DFT results

* A15 Mo3Pt: DFT (PBE) unit cell volume 125.7 Å³, number of atoms in the cell 8, volume per atom 15.71 Å³
* trigonal SiSb4Se7 (P-3m1): DFT-LDA cell volume V (Z = 1) 290.2 Å³
* orthorhombic AuCu2Sn (Ama2): DFT (PBEsol) unit cell volume (16 atoms) 252.1 Å³
* NdAsO4 (I41/a): r2SCAN+rVV10 unit-cell volume 302.4 Å³, number of atoms in the cell 24
* orthorhombic Mo5Ir (Amm2): PET-OMat-S (machine-learned potential) unit cell volume 188.2 Å³, number of formula units Z 2, volume per atom 15.69 Å³
* ScSiSe3 (P-31m): r2SCAN+D3(BJ)+SOC volume of the conventional unit cell (10 atoms) 242.6 Å³
* rock-salt CdTe (Fm-3m): MACE-MPA-0 (machine-learned potential) cell volume (Z = 4) 231.9 Å³, volume per atom 28.99 Å³
* MoSi2-type FeAl2: optPBE-vdW cell volume (Z = 2) 77.14 Å³
* rhombohedral Pt4GeSi3 (R3m): DFT (PBE) unit cell volume (hexagonal axes, 24 atoms) 373.3 Å³
* Pb3EuSe4 (Cmmm): r2SCAN+rVV10 cell volume V 463.5 Å³, number of formula units Z 2
* AuAlSe2 (Pmn21): PBE+D3(BJ) volume of the unit cell (Z = 2) 186.2 Å³
* Heusler Co2NbAl: DFT (r2SCAN) unit cell volume 209.1 Å³, number of atoms in the cell 16
* orthorhombic FePd3Au (Cmcm): r2SCAN+rVV10 unit cell volume (20 atoms) 296.1 Å³
* tetragonal Mn5B2Ga (I4/mcm): DFT (r2SCAN) volume of the conventional unit cell 346.6 Å³, number of formula units Z 4, volume per atom 10.83 Å³
* orthorhombic NaGe3P3 (Pmc21): PBE0 conventional cell volume (Z = 2) 319.9 Å³, volume per atom 22.85 Å³
* rhombohedral Sr3CaN2F2 (R-3m): DFT (PBEsol) unit cell volume (hexagonal axes) 850.6 Å³, number of formula units Z 6
* monoclinic Re4S2Te3Se3 (Pm): DFT-LDA volume of the unit cell 245.5 Å³, number of formula units Z 1
* tetragonal PbTiSe3 (P4mm): DFT (r2SCAN) unit cell volume (Z = 1) 142.5 Å³
* hexagonal KAg3Au2 (P6/mmm): DFT (r2SCAN) volume of the unit cell (6 atoms) 130.0 Å³
* MnNi6Zn (P4/mmm): SevenNet-l3i5 (machine-learned potential) conventional cell volume (Z = 1) 89.23 Å³
* Ca2Al2SiGeO8F2 (C2): DFT (r2SCAN) unit cell volume 354.6 Å³, number of formula units Z 2
* tetragonal YSc2Pd3 (P4/mmm): DFT (PBEsol) unit cell volume 110.9 Å³, number of atoms in the cell 6
* BaZnIrO5 (C2/c): DFT (r2SCAN) cell volume V 445.4 Å³, number of atoms in the cell 32, volume per atom 13.92 Å³
* Zr2Al5Sn (P4/mmm): DFT (r2SCAN) volume of the unit cell (Z = 1) 146.6 Å³, volume per atom 18.33 Å³
* trigonal HfMoN (P3m1): PW91 volume of the unit cell (Z = 1) 41.55 Å³, volume per atom 13.85 Å³
* tetragonal Zr8C3N4 (I4/mmm): DFT (r2SCAN) unit cell volume 399.6 Å³, number of atoms in the cell 30
* trigonal Mg3Zn3Se5Te (P3m1): DFT (PBEsol) unit-cell volume 302.5 Å³, number of atoms in the cell 12
* CaBr2 (Fm-3m): PET-MAD-S 1.6 (machine-learned potential) unit-cell volume (Z = 4) 362.4 Å³
* orthorhombic W2GeSiTe8 (Pmmm): DFT (PBE) unit cell volume 350.2 Å³, number of formula units Z 1, volume per atom 29.18 Å³
* orthorhombic Ag3IBr2 (Imm2): r2SCAN+rVV10 unit cell volume 373.8 Å³, number of formula units Z 2
* tetragonal ZrTiO4 (I-4m2): DFT-LDA volume of the unit cell 148.6 Å³, number of atoms in the cell 12, volume per atom 12.38 Å³
* Cd3STe2 (Imm2): DFT (r2SCAN) cell volume V 379.5 Å³, number of atoms in the cell 12